Computed values

| Formula | Space group | Case | Functional | Result |
|---|---|---|---|---|
| PrRhO3 | Pnma, No. 62 | 600 K | r²SCAN | median mean free path (MFP) of heat-conducting phonons 12 nm; median velocity of the phonons responsible for heat conduction 2.8 km/s; τ_median of heat-conducting phonons 3.7 ps |
| NaGe2N3 | Cmc21 | at 600 K | r²SCAN | median mean free path (MFP) of heat-conducting phonons 71 nm; median velocity of the phonons responsible for heat conduction 3.8 km/s; τ_median of heat-conducting phonons 17 ps |
| BaSbBr | P21/m, No. 11 | 300 K | r2SCAN+rVV10 | median mean free path (MFP) of heat-conducting phonons 14 nm; median velocity of the phonons responsible for heat conduction 1.6 km/s; τ_median of heat-conducting phonons 8.7 ps |
| Ti2Pd3 | Cmcm, No. 63 | 300 K | r²SCAN | median mean free path (MFP) of heat-conducting phonons 7.0 nm; median velocity of the phonons responsible for heat conduction 1.9 km/s; τ_median of heat-conducting phonons 3.8 ps |
| BaCa3Te4 | P63/mmc | at 300 K | r2SCAN+rVV10 | median mean free path (MFP) of heat-conducting phonons 21 nm; median velocity of the phonons responsible for heat conduction 1.7 km/s; τ_median of heat-conducting phonons 15 ps |
| Ga2AlN3 | Imm2, No. 44 | 600 K | r²SCAN | median mean free path (MFP) of heat-conducting phonons 130 nm; median velocity of the phonons responsible for heat conduction 4.6 km/s; τ_median of heat-conducting phonons 28 ps |
| BaSrMgS3 | Pnma, No. 62 | 300 K | r2SCAN+rVV10 | median mean free path (MFP) of heat-conducting phonons 32 nm; median velocity of the phonons responsible for heat conduction 2.4 km/s; τ_median of heat-conducting phonons 13 ps |
| SbO(PO4) | C2/c, No. 15 | 600 K | r²SCAN | median mean free path (MFP) of heat-conducting phonons 9.8 nm; median velocity of the phonons responsible for heat conduction 3.3 km/s; τ_median of heat-conducting phonons 2.4 ps |
| Sm4O4Se3 | Amm2, No. 38 | 600 K | r²SCAN | median mean free path (MFP) of heat-conducting phonons 8.5 nm; median velocity of the phonons responsible for heat conduction 2.3 km/s; τ_median of heat-conducting phonons 4.2 ps |
| MgAl2Te4 | I-4, No. 82 | 300 K | r2SCAN+rVV10 | median mean free path (MFP) of heat-conducting phonons 73 nm; median velocity of the phonons responsible for heat conduction 1.7 km/s; τ_median of heat-conducting phonons 37 ps |
| Sc4BCl6 | Pbam, No. 55 | 300 K | r²SCAN | median mean free path (MFP) of heat-conducting phonons 26 nm; median velocity of the phonons responsible for heat conduction 2.5 km/s; τ_median of heat-conducting phonons 8.8 ps |
| 10H-SiC | P3m1 | at 300 K | r²SCAN | median mean free path (MFP) of heat-conducting phonons 640 nm; median velocity of the phonons responsible for heat conduction 6.9 km/s; τ_median of heat-conducting phonons 98 ps |
| perovskite praseodymium scandate | - | 300 K | r²SCAN | median mean free path (MFP) of heat-conducting phonons 80 nm; median velocity of the phonons responsible for heat conduction 3.3 km/s; τ_median of heat-conducting phonons 20 ps |
| GaAlS3 | Cmc21, No. 36 | 600 K | r2SCAN+rVV10 | median mean free path (MFP) of heat-conducting phonons 28 nm; median velocity of the phonons responsible for heat conduction 3.1 km/s; τ_median of heat-conducting phonons 6.5 ps |
| NiGa2S4 | C2 | at 600 K | r²SCAN | median mean free path (MFP) of heat-conducting phonons 15 nm; median velocity of the phonons responsible for heat conduction 2.8 km/s; τ_median of heat-conducting phonons 5.2 ps |
| Mg3BiSb | P3m1, No. 156 | 300 K | r2SCAN+rVV10 | median mean free path (MFP) of heat-conducting phonons 8.3 nm; median velocity of the phonons responsible for heat conduction 1.9 km/s; τ_median of heat-conducting phonons 5.2 ps |
| sarcopside-type nickel phosphate | P21/c, No. 14 | 300 K | r2SCAN+U | median mean free path (MFP) of heat-conducting phonons 49 nm; median velocity of the phonons responsible for heat conduction 3.5 km/s; τ_median of heat-conducting phonons 11 ps |
| Nb3SeBr7 | P3m1 | at 600 K | r2SCAN+rVV10 | median mean free path (MFP) of heat-conducting phonons 25 nm; median velocity of the phonons responsible for heat conduction 2.2 km/s; τ_median of heat-conducting phonons 8.8 ps |
| PrV2O6(IO3) | Pbcm, No. 57 | 300 K | r²SCAN | median mean free path (MFP) of heat-conducting phonons 7.8 nm; median velocity of the phonons responsible for heat conduction 2.2 km/s; τ_median of heat-conducting phonons 3.7 ps |
| Na2Ti3Cl8 | C2/m, No. 12 | 300 K | r2SCAN+U | median mean free path (MFP) of heat-conducting phonons 14 nm; median velocity of the phonons responsible for heat conduction 2.1 km/s; τ_median of heat-conducting phonons 5.8 ps |
| MgSe2O7 | P-1, No. 2 | 300 K | r²SCAN | median mean free path (MFP) of heat-conducting phonons 12 nm; median velocity of the phonons responsible for heat conduction 2.3 km/s |
| Mg2GeSe4 | I-42m | at 600 K | r2SCAN+rVV10 | median mean free path (MFP) of heat-conducting phonons 16 nm; median velocity of the phonons responsible for heat conduction 1.8 km/s; τ_median of heat-conducting phonons 8.3 ps |
| Co5RhO8 | R-3m, No. 166 | 300 K | r2SCAN+U | median mean free path (MFP) of heat-conducting phonons 210 nm; median velocity of the phonons responsible for heat conduction 3.8 km/s; τ_median of heat-conducting phonons 46 ps |
| MnMoSe4 | P-6m2 | at 600 K | r2SCAN+rVV10 | median mean free path (MFP) of heat-conducting phonons 58 nm; median velocity of the phonons responsible for heat conduction 2.6 km/s; τ_median of heat-conducting phonons 17 ps |
| Sc2CF2 | R-3m, No. 166 | 300 K | r2SCAN+rVV10 | median mean free path (MFP) of heat-conducting phonons 39 nm; median velocity of the phonons responsible for heat conduction 4.5 km/s; τ_median of heat-conducting phonons 7.6 ps |
| YAsP4 | P21/m, No. 11 | 300 K | r²SCAN | median mean free path (MFP) of heat-conducting phonons 73 nm; median velocity of the phonons responsible for heat conduction 3.0 km/s; τ_median of heat-conducting phonons 21 ps |
| β-potassium ditelluride | P63/mmc, No. 194 | 300 K | r2SCAN+rVV10 | median mean free path (MFP) of heat-conducting phonons 7.7 nm; median velocity of the phonons responsible for heat conduction 1.3 km/s; τ_median of heat-conducting phonons 5.4 ps |
| iron trialuminide | P42/mnm, No. 136 | 300 K | r²SCAN | median mean free path (MFP) of heat-conducting phonons 46 nm; median velocity of the phonons responsible for heat conduction 4.5 km/s; τ_median of heat-conducting phonons 9.5 ps |
| Rb6OBr4 | R-3c, No. 167 | 300 K | r2SCAN+rVV10 | median mean free path (MFP) of heat-conducting phonons 6.9 nm; median velocity of the phonons responsible for heat conduction 1.4 km/s; τ_median of heat-conducting phonons 4.4 ps |
| 6H-BaTcO3 | P63/mmc | at 600 K | r²SCAN | median mean free path (MFP) of heat-conducting phonons 15 nm; median velocity of the phonons responsible for heat conduction 3.0 km/s; τ_median of heat-conducting phonons 5.6 ps |
| CrAu4 | I4/m | at 300 K | r²SCAN | median mean free path (MFP) of heat-conducting phonons 11 nm; median velocity of the phonons responsible for heat conduction 1.5 km/s; τ_median of heat-conducting phonons 5.9 ps |
| 1T-Li2MnO2 | - | 300 K | r2SCAN+U | median mean free path (MFP) of heat-conducting phonons 21 nm; median velocity of the phonons responsible for heat conduction 4.2 km/s; τ_median of heat-conducting phonons 5.1 ps |